{"formula": "ScSbN", "sg": "I4/mmm, No. 139", "xc": "r²SCAN+rVV10", "volume of the unit cell [Å³]": 218.0, "number of atoms in the cell": 12}
{"formula": "Cd2MgS3", "sg": "P3m1, No. 156", "xc": "DFT-r2SCAN", "volume of the unit cell [Å³]": 293.9, "number of atoms in the cell": 12}
{"formula": "alpha-SnPbF4", "sg": "P4/nmm, No. 129", "xc": "r²SCAN+rVV10", "volume of the unit cell [Å³]": 187.4, "number of atoms in the cell": 12}
{"formula": "Ru2ScRbO6", "sg": "P4/mmm, No. 123", "xc": "SevenNet-l3i5 (machine-learned potential)", "volume of the unit cell [Å³]": 120.3, "number of atoms in the cell": 10}
{"formula": "ordered Mg0.5Hg0.5PbP2", "sg": "I-4, No. 82", "xc": "HISS+SOC", "volume of the unit cell [Å³]": 412.6, "number of atoms in the cell": 16, "volume per atom [Å³]": 25.79}
{"formula": "AlCoBi2O6", "sg": "R3, No. 146", "xc": "DFT-r2SCAN", "volume of the unit cell (hexagonal axes, 30 atoms) [Å³]": 331.2}
{"formula": "AgZnVSO3", "sg": "P1", "xc": "PBEsol+U", "volume of the unit cell [Å³]": 113.7, "number of atoms in the cell": 7, "volume per atom [Å³]": 16.24}
{"formula": "Au2Zr", "sg": "I4/mmm, No. 139", "xc": "r²SCAN+rVV10", "volume of the unit cell (6 atoms) [Å³]": 111.1}
{"formula": "Pt5Ir4", "sg": "I4/mmm, No. 139", "xc": "MACE-MPA-0 (machine-learned potential)", "volume of the unit cell (18 atoms) [Å³]": 270.9}
{"formula": "Sc2TiO5", "sg": "Cmcm", "xc": "DFT-PBEsol", "volume of the unit cell (32 atoms) [Å³]": 394.9}
{"formula": "Pt4Cr", "sg": "I4/m, No. 87", "xc": "DFT-HSE06", "remark": "not the ground state", "volume of the unit cell [Å³]": 151.5, "number of formula units Z": 2, "volume per atom [Å³]": 15.15}
{"formula": "pyrite-type PdSe2", "xc": "SG4", "volume of the unit cell (12 atoms) [Å³]": 230.7}